Computed values

According to r2SCAN, the rubidium copper hafnium telluride Rb<sub>2</sub>Cu<sub>2</sub>HfTe<sub>4</sub> [C2/m, monoclinic] has a conventional cell volume of 537.3 Å³ and a number of atoms in the cell of 18.
According to r2SCAN, Sc<sub>5</sub>In<sub>2</sub>Al intermetallic [I4/mmm, tetragonal] has a conventional cell volume (Z = 2) of 354.4 Å³ and a volume per atom of 22.15 Å³.
At the r²SCAN+U level, the titanium vanadium oxide TiVO<sub>4</sub> [C2/m, monoclinic] shows a conventional cell volume of 281.8 Å³ and a number of atoms in the cell of 24.
At the r²SCAN+rVV10 level, Ni<sub>2</sub>AuIn<sub>2</sub> intermetallic [P3m1, trigonal] shows a conventional cell volume (5 atoms) of 83.05 Å³.
According to r2SCAN, K2RaAm2O7 [I4/mmm] has a conventional cell volume of 412.6 Å³ and a number of atoms in the cell of 24.
According to LAK, the lanthanum zirconium nitride La<sub>3</sub>Zr<sub>2</sub>N<sub>4</sub> [P-3m1, trigonal] has a conventional cell volume of 161.0 Å³ and a number of formula units Z of 1.
At the MACE-MPA-0 (machine-learned potential) level, the zirconium ruthenium rhodium boride ZrRuRh<sub>2</sub>B [P4/mmm, tetragonal] shows a conventional cell volume of 70.32 Å³ and a number of atoms in the cell of 5.
At the SCAN level, CoCu<sub>2</sub> intermetallic [Fm-3m, cubic] shows a conventional cell volume (12 atoms) of 165.8 Å³.
According to r2SCAN, Ba3ZnO4 [Pnma] has a conventional cell volume of 631.7 Å³, a number of atoms in the cell of 32 and a volume per atom of 19.74 Å³.
At the r²SCAN+rVV10 level, Ba<sub>2</sub>P<sub>6</sub>O<sub>17</sub> [P2<sub>1</sub>, monoclinic] shows a conventional cell volume (50 atoms) of 691.0 Å³.
According to r²SCAN+rVV10, ordered LiLaSb<sub>1.5</sub>As<sub>0.5</sub> [P4mm, tetragonal] has a conventional cell volume of 201.1 Å³ and a number of atoms in the cell of 8.
At the r²SCAN+SOC level, LiMgLaPd<sub>2</sub> intermetallic [F222, orthorhombic] shows a conventional cell volume of 408.5 Å³ and a number of atoms in the cell of 20.
At the PET-OMAD-S (machine-learned potential) level, the titanium zirconium carbide TiZrC [P3m1, trigonal] shows a conventional cell volume (3 atoms) of 44.78 Å³.
According to LDA, the platinum telluride PtTe [R-3m, rhombohedral] has a conventional cell volume (hexagonal axes) of 265.3 Å³ and a number of formula units Z of 6.
According to LDA, the hafnium ruthenium iodide HfRuI<sub>6</sub> [P-31m, trigonal] has a conventional cell volume of 265.0 Å³, a number of atoms in the cell of 8 and a volume per atom of 33.12 Å³.
According to r2SCAN, Na4Al3Ge3O12Br [P-43n] has a conventional cell volume of 751.2 Å³, a number of atoms in the cell of 46 and a volume per atom of 16.33 Å³.